Task: estimate the vdW-DF2 result for Mn3Si in P63/mmc (remark: not the ground state).
Answer: volume of the unit cell 96.07 Å³ and number of formula units Z 2

Task: estimate the DFT-LDA result for trigonal Co₅Ni₂Si₂Ge₂ in P3m1.
Answer: unit-cell volume (Z = 1) 122.4 Å³

Q: What does DFT-LDA give for monoclinic Ga₂Al₂N₃As in Pm?
A: The unit cell volume (8 atoms) is 103.9 Å³ and the volume per atom is 12.99 Å³.

Task: estimate the optB88-vdW result for trigonal In₄P₂AsSb in P3m1.
Answer: cell volume 235.7 Å³ and number of atoms in the cell 8